Calculated properties

formula & symmetry & system & functional & remark & result \\
\hline
Zr2Ru3PdSi3 & Amm2 & - & PBEsol & - & calculated Eg 0.0 eV \\
In3AsP2 & Cc & As vacancy, in the growth that favours it most & r2SCAN+rVV10 with HSE06 band edges & further charges may be stable & defect formation energy at the valence band maximum (q = +1) 1.55 eV; defect formation energy at the valence band maximum (q = 0) 2.28 eV; defect formation energy at the valence band maximum (q = -1) 2.92 eV; defect formation energy at the valence band maximum (q = -2) 4.47 eV; defect formation energy at the valence band maximum (q = -3) 6.02 eV \\
FeMnNb4Ta4 & Cmmm & uniaxially strained by +2.4% along [010], zero transverse strain & PBEsol & doubtful & E(ε) − E(0) 9.558 meV atom⁻¹ \\
InBr & Cmcm & neutral Br vacancy, 24-atom cell, Br-rich & PBEsol & - & E_form 2.8 eV \\
rhombohedral CaCO3(0001) covered by cubic CaF2(111) & - & - & r2SCAN+rVV10 with HSE06 band edges & - & valence-band edge of CaF2 above that of CaCO3 -2.39 eV; conduction-band edge of CaF2 above that of CaCO3 -0.03 eV \\
NbTa6 & R-3 & - & r2SCAN & - & bare conduction-electron plasma energy Ep 7.59 eV; lowest bare plasma energy over all polarisations 7.51 eV; Q_LSP (−ε′/ε″) at 633 nm 0.58; solar-weighted absorptance of an optically thick sample 32 %; VLT (10 nm film) 43 %; interband ε2 averaged over 800–2500 nm 9.1 \\
Cs2PbZnF6 & Fm-3m & on the lattice of Rb2PbZnF6 & r2SCAN & - & static relative permittivity 10 \\
HgMg3Te4 & P-43m & - & r2SCAN+rVV10 & - & asymmetry parameter η of the Te EFG tensor 0.00 \\